At the DFT (r2SCAN) level, WCrB<sub>2</sub> (space group Amm2) shows a magnitude of the spin contribution to the chromium magnetic moment in the presence of SOC of 1.51 Bohr magnetons.

At the DFT (r2SCAN) level, Mg<sub>4</sub>Ag<sub>5</sub>Sn (space group P4/mmm) shows an elastic stiffness constant C<sub>11</sub> of 83.9 GPa, an elastic stiffness constant C<sub>12</sub> of 68.0 GPa, an elastic stiffness constant C<sub>13</sub> of 61.5 GPa, an elastic stiffness constant C<sub>33</sub> of 93.4 GPa, an elastic stiffness constant C<sub>44</sub> of 44.9 GPa and an elastic stiffness constant C<sub>66</sub> of 44.6 GPa.

At the DFT (r2SCAN) level, GdMg<sub>3</sub> (space group Fm-3m) (remark: metallic, and in good metals electrons carry most of the heat) shows a B/G ratio of 1.42, a longitudinal speed of sound of 4.54 km/s, a shear wave velocity of 2.74 km/s, a mean sound velocity v<sub>m</sub> of 3.03 km/s, a Debye temperature (Θ<sub>D</sub>) of 310 K and a minimum lattice thermal conductivity κ<sub>min</sub> of 0.66 W m⁻¹ K⁻¹.

According to hybrid DFT (HSE06), the BeSnAsP(110) surface (space group I2<sub>1</sub>2<sub>1</sub>2<sub>1</sub>) (P-terminated, with BeSn beneath, from the bulk band edges) has a surface electron affinity of 3.97 eV.

At the DFT (r2SCAN) level, BaYMg<sub>6</sub> (space group P-6m2) shows a resistivity × MFP, worst axis of 22.3 ×10⁻¹⁶ Ω m².

At the r2SCAN+rVV10 level, CsLiSbCl<sub>6</sub> (space group P312) shows a m<sub>h</sub> (∥ ab) of 24 m₀.

At the r2SCAN+rVV10 level, amorphous In56Al24Zn20 oxide (remark: a learned potential made the glass) shows a harmonic phonon specific heat at 100 K of 0.183 J g⁻¹ K⁻¹, a harmonic phonon specific heat at 150 K of 0.271 J g⁻¹ K⁻¹, a harmonic phonon specific heat at 200 K of 0.340 J g⁻¹ K⁻¹, a harmonic phonon specific heat at 250 K of 0.391 J g⁻¹ K⁻¹, a harmonic phonon specific heat at 300 K of 0.429 J g⁻¹ K⁻¹ and a harmonic phonon specific heat at 400 K of 0.477 J g⁻¹ K⁻¹.

At the LDA+U level, elpasolite-type K2LiFeF6 (space group Fm-3m) shows a highest spin moment of any atom of 4.274 Bohr magnetons.

According to DFT (r2SCAN), MnCoB (space group Pmma) has a number of electrons in occupied 3d states per Mn atom of 5.7, a Mn 3d-band center vs. E<sub>F</sub> (occupied states) of -2.59 eV, a number of electrons in occupied 3d states per Co atom of 7.8, a Co 3d-band center vs. E<sub>F</sub> (occupied states) of -2.36 eV, a number of electrons in occupied 2p states per B atom of 2.8 and a B 2p-band center vs. E<sub>F</sub> (occupied states) of -4.50 eV.

At the DFT (r2SCAN) level, Co<sub>2</sub>PdGa<sub>3</sub> (space group P4/mmm) shows a Curie-Weiss temperature θ<sub>CW</sub> of 299 K.

According to DFT (r2SCAN), the Nb<sub>2</sub>Be<sub>17</sub>(10-11) surface (space group R-3m) (Be-terminated, with 2 Be beneath) has a WF of 4.83 eV.

According to DFT (r2SCAN), Ca<sub>2</sub>AgZn<sub>4</sub>Ge<sub>3</sub> (space group P-4m2) has an elastic stiffness constant C<sub>11</sub> of 122 GPa, an elastic stiffness constant C<sub>12</sub> of 32.3 GPa, an elastic stiffness constant C<sub>13</sub> of 48.2 GPa, an elastic stiffness constant C<sub>33</sub> of 138 GPa, an elastic stiffness constant C<sub>44</sub> of 35.9 GPa and an elastic stiffness constant C<sub>66</sub> of 28.2 GPa.

At the DFT-PBEsol level, the La<sub>2</sub>Mn<sub>2</sub>CGe<sub>2</sub>(010) surface (space group C2/m) (8.2 Å thick) shows a density of electronic states g(E) within roughly 0.2 eV on either side of the Fermi level of 0.729 states/eV per atom, an electron spin polarization in an energy window around E<sub>F</sub> of -3.79 % and a highest spin moment of any atom of 2.285 Bohr magnetons.

According to DFT (r2SCAN), the ScMn<sub>2</sub>BC(100) surface (space group Cmcm) (ScMn<sub>2</sub>BC-terminated, with ScMn<sub>2</sub>BC beneath) has a perpendicular relaxation of the outermost carbon atoms away from the slab's central plane of 0.06 Å, a perpendicular relaxation of the outermost manganese atoms away from the slab's central plane of 0.09 Å, a perpendicular relaxation of the outermost boron atoms away from the slab's central plane of -0.25 Å and a perpendicular relaxation of the outermost scandium atoms away from the slab's central plane of -0.25 Å.

According to r2SCAN with HSE06 band edges, O<sub>i</sub> in Cs<sub>3</sub>LiTi<sub>7</sub>O<sub>16</sub> (space group P1) has a number of unpaired spins in charge state +2 of 2, a number of unpaired spins in charge state +1 of 1, a number of unpaired spins in charge state 0 of 0.00 and a number of unpaired spins in charge state -2 of 0.00.

According to DFT (r2SCAN), Zr<sub>2</sub>Ti<sub>4</sub>N<sub>3</sub>S<sub>3</sub> (space group C2/c) has an average Bader volume per Zr atom of 12.1 Å³, an average Bader volume per Ti atom of 9.2 Å³, an average Bader volume per N atom of 12.3 Å³ and an average Bader volume per S atom of 20.0 Å³.